First-principles data

Crystal; Space group; Case; Functional; Remark; Result
film of MgCu2-type ScNi₂ (110) on cubic ZnS (110); -; -; r²SCAN+rVV10; -; "shortest distance across 2.17 Å; interface dipole -0.436 eV"
Ca₂GeSiN₄; #82; lanthanum dopant on a calcium site (La_Ca), Wyckoff position 2a (0, 0, 0); r²SCAN with HSE06 band edges; further charges may be stable; emission width at 300 K (hole capture at charge -3) 0.59 eV